Within DFT (r2SCAN), Mg2 Pb3 Se3 Te3 Zn1 [No. 157] is found to have a volume of the unit cell of 373.0 Å³, a number of formula units Z of 1 and a volume per atom of 31.09 Å³.
Bi1 Cl2 Cu3 P2 [No. 42] was studied in PET-OMAD-S (machine-learned potential), where its unit-cell volume equals 628.2 Å³ and its number of atoms in the cell equals 32.
Cu1 K1 Pa1 S3 [No. 63] was studied in DFT (r2SCAN), where its cell volume (24 atoms) equals 585.6 Å³.
Al2 Sn3 Sr2 [No. 12] was studied in DFT (r2SCAN), where its cell volume (14 atoms) equals 389.0 Å³.
NbRhGe [F-43m] was studied in SevenNet-l3i5+D3(BJ) (machine-learned potential), where its unit cell volume equals 209.4 Å³ and its number of formula units Z equals 4.
Within DFT (r2SCAN), Bi1 Cl4 Cu1 [No. 88] is found to have a cell volume V (Z = 4) of 558.2 Å³ and a volume per atom of 23.26 Å³.
Br12 Cs4 Mn1 Sb2 [No. 166] was studied in r2SCAN+U+rVV10, where its volume of the unit cell (hexagonal axes) equals 2009 Å³ and its number of formula units Z equals 3.
Zr4Ir4Si3Ge [Pm] was studied in MACE-MPA-0 (machine-learned potential), where its volume of the unit cell equals 198.6 Å³ and its number of formula units Z equals 1.